Computed values

Compound	Space group	Case	Method	Remark	Result	experimental value
BaMn2P2	I4/mmm	-	BLYP	-	incompressibility 48 GPa	-
normal spinel magnesium thioindate	-	F_S center, at the allowed chemical potentials that minimize its formation energy	r²SCAN with HSE06 band edges	further charges may be stable	formation energy in the +1 charge state with the Fermi level at the valence band maximum -0.61 eV; formation energy in the -1 charge state with the Fermi level at the valence band maximum 4.97 eV	-
MnCuF6	R-3	-	r²SCAN	not the ground state	softest optical mode frequency at q = 0 (negative if unstable) -1343 cm^-1	-
Bi4GeS7	Cm	-	HSE06 + spin-orbit coupling	-	smallest eigenvalue of the electron effective-mass tensor 0.15 m_0; largest principal electron effective mass 0.98 m_0; electron effective mass m_n* (density of states) 0.29 m_0; CB effective density of states at 300 K 3.9e+18 per cm³; hole effective mass 0.80 m_0; hole effective mass along the lightest direction 0.60 m_0	-
Na7Ir8O24	R3	-	r²SCAN	the magnetic order is undecided	total magnetic moment per atom 0.0 μB per atom	-
Ta2RhAl3	P63/mmc	-	HSEsol+SOC	-	volume 15 Å³/atom	-
La4IrSi3	Pmm2	-	r²SCAN	-	5d-projected electron count per La site in the occupied bands 2.2; occupied La 5d band centre relative to E_F -2.00 eV; 4f-projected electron count per La site in the occupied bands 0.2; occupied La 4f band centre relative to E_F -1.65 eV; 5d-projected electron count per Ir site in the occupied bands 8.0; occupied Ir 5d band centre relative to E_F -2.70 eV	-
MgAl2O4	Pmn21	-	r²SCAN	-	shear modulus of elasticity 43 GPa; Young's modulus of elasticity 113 GPa	MgAl2O4 (spinel, Fd-3m): shear modulus 108 GPa (single crystal, 298 K, Hill average from single-crystal elastic constants), Young's modulus 240 GPa (ceramic, sintered, 3-10% porosity)
9R-BaMnO3	R-3m	(10-14) surface, ending in half a plane of O over Mn	r²SCAN+U	-	calculated surface bandgap E_g 1.89 eV	-
TbCoSi2	Cmcm	-	r²SCAN	-	300 K resistivity of 8-nm-wide square nanowires from r2SCAN, corrected for spin-orbit interaction where applicable 23.4 μΩ-cm; r2SCAN Drude scattering time τ of electrons at 300 K, including any SOC correction 9.0 fs; phonon contribution to the resistivity at 77 K from Ziman's formula with the r2SCAN functional and any spin-orbit coupling (SOC) correction 3.64 μΩ-cm; Drude plasma frequency from r2SCAN, SOC-corrected where applicable 4.68 eV; temperature coefficient of the phonon-limited resistivity at 300 K (r2SCAN, with any spin-orbit correction) 0.375 % per K; resistivity anisotropy ρ_max/ρ_min (r2SCAN, with any spin-orbit correction) 4.88	-
crystalline HfZrC2 on top of amorphous HfO2, with 2 interfacial O atoms per nm²	-	-	r²SCAN	a learned potential made the glass	vacuum work function of the separated metal slab 4.611 eV; rigid work of separation 3.425 J m⁻²	-
CsPaN2	R-3m	-	HSE	-	calculated smallest direct gap 2.39 eV; calculated electronic band gap E_g with SOC included 2.00 eV; calculated smallest direct gap including spin–orbit coupling (SOC) 2.00 eV	-